First-principles data

r2SCAN+D3(BJ) gives a 2D slab of ordered GaTe0.5Se0.5 in P6_3mc (3 layers) a cleavage energy of 0.27 J/m2.

r2SCAN meta-GGA gives Ga2Bi5O12 in C2/m a states at Fermi level with spin-orbit coupling of 0.34 per eV per atom.